With DFT (LDA), we obtain for Y3Sb2P (#71) a unit cell volume of 307.6 Å³, a number of formula units Z of 2 and a volume per atom of 25.63 Å³.

Calculations on Ba3Ge2O7 (#139) with DFT-r2SCAN yield a cell volume of 327.8 Å³ and a number of atoms in the cell of 24.